LaOS (Cmce, no. 64), Va_S defect, defect formation energy minimized over growth conditions by r²SCAN with HSE06 band edges → formation energy with Fermi level in mid gap 0.68 eV
CuHg2InS4 (Pmn21), S vacancy, site 2a at 0 0.16 0.65, in the growth that favours it most by r²SCAN with HSE06 band edges (remark: further charges may be stable) → formation energy with Fermi level in mid gap 1.16 eV
wolframite InTaO4 (P2/c), Ho on In's site, in the growth that favours it most by r²SCAN with HSE06 band edges → formation energy with Fermi level in mid gap 0.30 eV
wurtzite cadmium(II) sulfide (P6₃mc, no. 186), O_S defect, defect formation energy minimized over growth conditions by r²SCAN+rVV10 with HSE06 band edges → formation energy with Fermi level in mid gap 0.49 eV
germanium(IV) nitride (P31c, no. 159), Si_N defect, 6c position, (x, y, z) = (0.0, 0.68, 0.04), μi fixed by equilibrium with the crystal's decomposition products by r²SCAN with HSE06 band edges → formation energy with Fermi level in mid gap 6.92 eV
C₇H₇LiO₄ (P2₁/c, no. 14), Cl_O defect, position 4e, fractional coordinates 0.07, 0.14, 0.79, with the crystal's decomposition phases as atomic reservoirs by r²SCAN+rVV10 with HSE06 band edges (remark: further charges may be stable) → formation energy with Fermi level in mid gap 2.06 eV
wurtzite-derived Mg₂SbN₃, Va_Sb defect, equilibrated with the crystal's decomposition phases by r²SCAN with HSE06 band edges → formation energy with Fermi level in mid gap 3.01 eV
ZnGa3ON3 (P1), N on O's site, site 1a at 0.16 0.83 0.45, in equilibrium with the phases into which the crystal would decompose by r²SCAN with HSE06 band edges (remark: further charges may be stable) → formation energy with Fermi level in mid gap 1.20 eV
YAlF₆ (Fm3̄m, no. 225), Al_Y defect, defect formation energy minimized over growth conditions by r²SCAN with HSE06 band edges (remark: further charges may be stable) → formation energy with Fermi level in mid gap 1.28 eV
GaPSeS₃ (P1, no. 1), N_S defect, at (0.36, 0.86, 0.26) on Wyckoff site 1a, growth optimized to form this defect by r²SCAN with HSE06 band edges (remark: further charges may be stable) → formation energy with Fermi level in mid gap 1.81 eV
ullmannite-type BiIrSe, As_Se defect, defect formation energy minimized over growth conditions by r²SCAN with HSE06 band edges → formation energy with Fermi level in mid gap 0.54 eV
yttrium aluminium monoclinic (Y₄Al₂O₉), Er_Y defect, Wyckoff site 4e at 0.28, 0.09, 0.81, growth conditions giving the lowest defect formation energy by r²SCAN with HSE06 band edges → formation energy with Fermi level in mid gap 0.12 eV
enstatite (magnesium metasilicate), F_O defect, growth environment most conducive to this defect, lattice site 8c (0.19, 0.57, 0.98) by r²SCAN with HSE06 band edges → formation energy with Fermi level in mid gap 0.54 eV
AcBi₃S₆ (P2₁/m, no. 11), F_S defect, Wyckoff site 2e at 0.57, 0.25, 0.9, growth conditions giving the lowest defect formation energy by r²SCAN+rVV10 with HSE06 band edges (remark: further charges may be stable) → formation energy with Fermi level in mid gap 0.98 eV
digallium tritelluride (Cc, no. 9), Hᵢ defect, defect formation energy minimized over growth conditions by r²SCAN+rVV10 with HSE06 band edges → formation energy with Fermi level in mid gap 1.52 eV
edgarbaileyite (Hg₆Si₂O₇), Va_O defect, chemical potentials from equilibrium with the compound's decomposition products, position 4i, (x, y, z) = (0.19, 0, 0.88) by r²SCAN with HSE06 band edges (remark: further charges may be stable) → formation energy with Fermi level in mid gap 2.67 eV